Calculated properties

- Ba2Ga3Te6O16F5 in P4/mbm: HSE calculated electronic band gap 4.76 eV